ZrIr6Ga5 (space group Cmmm); r²SCAN; mean Bader basin volume (Zr): 11.3 Å³; mean Bader basin volume (Ir): 18.6 Å³; mean Bader basin volume (Ga): 10.4 Å³
Ba3Zn4Sn4 (space group Immm); r²SCAN; mean Bader basin volume (Ba): 29.1 Å³; mean Bader basin volume (Zn): 22.2 Å³; mean Bader basin volume (Sn): 35.3 Å³
Cs2Se5 (space group P212121); r2SCAN+rVV10; mean Bader basin volume (Cs): 36.7 Å³; mean Bader basin volume (Se): 33.9 Å³
ZrCrNi4 (space group F-43m); r²SCAN; mean Bader basin volume (Zr): 13.1 Å³; mean Bader basin volume (Cr): 12.5 Å³; mean Bader basin volume (Ni): 12.9 Å³
In<sub>2</sub>Ba<sub>3</sub>Ge<sub>4</sub> (space group C2/m); r²SCAN; mean Bader basin volume (Ba): 29.6 Å³; mean Bader basin volume (In): 31.3 Å³; mean Bader basin volume (Ge): 30.7 Å³
Sn<sub>2</sub>Ba<sub>6</sub>NS (space group Fm-3m); r2SCAN+rVV10; mean Bader basin volume (Ba): 31.3 Å³; mean Bader basin volume (Sn): 69.3 Å³; mean Bader basin volume (N): 18.9 Å³; mean Bader basin volume (S): 31.5 Å³
C2/c clinoferrosilite (ferrous metasilicate); r2SCAN+U; mean Bader basin volume (Fe): 10.3 Å³; mean Bader basin volume (Si): 2.8 Å³; mean Bader basin volume (O): 14.2 Å³
CaPb2UO6 (space group P21/c); r²SCAN; mean Bader basin volume (Ca): 11.8 Å³; mean Bader basin volume (Pb): 21.9 Å³; mean Bader basin volume (U): 14.0 Å³; mean Bader basin volume (O): 14.6 Å³
Co<sub>8</sub>LaCa<sub>3</sub>P<sub>8</sub> (space group P4/mmm); r²SCAN; mean Bader basin volume (Ca): 11.9 Å³; mean Bader basin volume (La): 20.8 Å³; mean Bader basin volume (Co): 11.6 Å³; mean Bader basin volume (P): 17.6 Å³
Na<sub>3</sub>GeS<sub>3</sub> (space group P2<sub>1</sub>/c); r²SCAN; mean Bader basin volume (Na): 10.0 Å³; mean Bader basin volume (Ge): 14.5 Å³; mean Bader basin volume (S): 37.8 Å³
PdGe<sub>2</sub> (space group Pnnm); r²SCAN; mean Bader basin volume (Pd): 17.8 Å³; mean Bader basin volume (Ge): 17.5 Å³
AlPdMg (space group Pnma); r²SCAN; mean Bader basin volume (Mg): 6.1 Å³; mean Bader basin volume (Pd): 32.9 Å³; mean Bader basin volume (Al): 10.9 Å³
FeLi<sub>2</sub>Br<sub>4</sub> (space group Cmmm); r2SCAN+U; mean Bader basin volume (Li): 3.9 Å³; mean Bader basin volume (Fe): 11.9 Å³; mean Bader basin volume (Br): 35.9 Å³
WYB<sub>4</sub> (space group Pbam); r²SCAN; mean Bader basin volume (Y): 12.8 Å³; mean Bader basin volume (W): 13.9 Å³; mean Bader basin volume (B): 9.2 Å³
Ga<sub>3</sub>CuPd<sub>4</sub>Ba<sub>2</sub> (space group P-4m2); r²SCAN; mean Bader basin volume (Ba): 24.8 Å³; mean Bader basin volume (Pd): 22.8 Å³; mean Bader basin volume (Cu): 16.2 Å³; mean Bader basin volume (Ga): 17.3 Å³
MgY<sub>2</sub>LaO (space group P4/mmm); r²SCAN; mean Bader basin volume (La): 29.6 Å³; mean Bader basin volume (Y): 24.5 Å³; mean Bader basin volume (Mg): 28.3 Å³; mean Bader basin volume (O): 13.4 Å³
PtBaAs (space group I4<sub>1</sub>md); r2SCAN+rVV10; mean Bader basin volume (Ba): 24.7 Å³; mean Bader basin volume (Pt): 26.6 Å³; mean Bader basin volume (As): 23.9 Å³
Pd<sub>12</sub>NbCa<sub>3</sub> (space group P4/mmm); r²SCAN; mean Bader basin volume (Ca): 11.3 Å³; mean Bader basin volume (Nb): 12.7 Å³; mean Bader basin volume (Pd): 18.2 Å³
Cs2NaAlCl6 (space group Fm-3m); r2SCAN+rVV10; mean Bader basin volume (Cs): 34.9 Å³; mean Bader basin volume (Na): 9.0 Å³; mean Bader basin volume (Al): 4.2 Å³; mean Bader basin volume (Cl): 30.2 Å³
Y2PtGe2 (space group P4/mbm); r²SCAN; mean Bader basin volume (Y): 15.8 Å³; mean Bader basin volume (Pt): 27.2 Å³; mean Bader basin volume (Ge): 21.0 Å³
La6Ge2BiSe3 (space group C2/m); r2SCAN+rVV10; mean Bader basin volume (La): 24.0 Å³; mean Bader basin volume (Ge): 37.2 Å³; mean Bader basin volume (Bi): 42.8 Å³; mean Bader basin volume (Se): 35.3 Å³
Ag<sub>2</sub>BaSe<sub>2</sub> (space group Pnma); r2SCAN+rVV10; mean Bader basin volume (Ag): 20.7 Å³; mean Bader basin volume (Ba): 27.3 Å³; mean Bader basin volume (Se): 29.3 Å³
Ag<sub>3</sub>GeI<sub>2</sub>F<sub>6</sub> (space group C2/m); r²SCAN; mean Bader basin volume (Ag): 20.3 Å³; mean Bader basin volume (Ge): 5.5 Å³; mean Bader basin volume (I): 34.7 Å³; mean Bader basin volume (F): 14.7 Å³
Ga<sub>3</sub>Zn<sub>5</sub>Mg<sub>2</sub> (space group Ibam); r²SCAN; mean Bader basin volume (Mg): 7.4 Å³; mean Bader basin volume (Zn): 18.1 Å³; mean Bader basin volume (Ga): 22.0 Å³